First-principles data

r²SCAN+U gives monoclinic Cu2NiSiO4 (space group P2/m, no. 10) (temperature: 300) (remark: without scattering by spins) a lattice thermal conductivity in its best direction at 300 K by the Boltzmann equation in r2SCAN+U of 35.41 W/(m K), a mean lattice thermal conductivity with one isotope of each element at 300 K by the Boltzmann equation in r2SCAN+U of 26.27 W/(m K), a lattice thermal conductivity along a at 300 K by the Boltzmann equation in r2SCAN+U of 18.19 W/(m K), a lattice thermal conductivity along b at 300 K by the Boltzmann equation in r2SCAN+U of 23.03 W/(m K) and a lattice thermal conductivity along c at 300 K by the Boltzmann equation in r2SCAN+U of 33.84 W/(m K).